DFT results

| Formula | Symmetry | System | Method | Remark | Result | experiment |
|---|---|---|---|---|---|---|
| Cs2KBi2Br9 | P-3m1 | - | r2SCAN+rVV10 | - | in-plane electron effective mass m*ab 0.33 m_e; electron effective mass along c 0.82 m_e | - |
| La2Rh3PdSb4 | P-4m2 | - | DFT-r2SCAN | - | DOS(EF) (with SOC) 0.58 per eV per atom | - |
| thortveitite-type In2Ge2O7 | C2/m | - | DFT-HSE06 | - | calculated Eg^dir 3.82 eV; calculated Eg (with SOC) 3.82 eV | band gap = 4.43 eV |
| La4PN2 | Cmcm | - | DFT-r2SCAN | - | plasma frequency 2.41 eV; √⟨v_F²⟩ 3.25 ×10⁵ m/s; ρ0λ product 29.1 ×10⁻¹⁶ Ω m²; plasma frequency along the direction where it is lowest 1.65 eV; largest principal plasma frequency 3.17 eV; product of bulk resistivity and mean free path (ρ0λ) along the optimal axis 18.0 ×10⁻¹⁶ Ω m² | - |
| La2Hf2O7 | C2/m | on the lattice of La2Ti2O7 | G0W0+BSE | - | refractive index at λ = 589 nm from the Bethe–Salpeter equation 2.010 | - |
| MnAg5 | Amm2 | - | PBEsol+DMFT | not the ground state | max. long-lived d moment (PM state) 3.821 μ_B; largest instantaneous d-shell moment m_inst 3.894 μ_B | - |
| Cs2AgIrCl6 | Fm-3m | - | MS2 | doubtful: it includes the strain energy of another functional's geometry | formation energy -1.18 eV per atom | - |
| SrPd2O4 | I41/a | - | DFT-HSE06 | - | max. abs. magnetic moment per Pd atom (within atomic spheres) 0.48 μ_B; max. abs. magnetic moment per O atom (within atomic spheres) 0.21 μ_B | - |
| CaNiO3 | P63/mmc | - | r2SCAN+U | - | Bader volume averaged over Ca sites 12.2 Å³; Bader volume averaged over Ni sites 6.4 Å³; Bader volume averaged over O sites 12.0 Å³ | - |
| BaZrO3 | I4/mcm | substitutional Dy impurity at the Ba site (Dy_Ba), in the growth that favours it most | r2SCAN with HSE06 band edges | further charges may be stable | E_f(q = +1, EF = E_VBM) -2.71 eV; E_f(q = 0, EF = E_VBM) 1.98 eV | - |
| Ti6NiAs2 | P-62m | - | DFT-HSE06 | - | average volume per atom 15.3 Å³/atom | - |
| Na3La3S3Te2Se | Cm | - | DFT-r2SCAN | - | harmonic mean of the directional hole effective masses 0.871 m_e | - |